* LaNi2SnN in Cmcm: r²SCAN mean atoms-in-molecules (AIM) basin volume for La 19.6 Å3, mean atoms-in-molecules (AIM) basin volume for Ni 14.3 Å3, mean atoms-in-molecules (AIM) basin volume for Sn 21.2 Å3, mean atoms-in-molecules (AIM) basin volume for N 12.4 Å3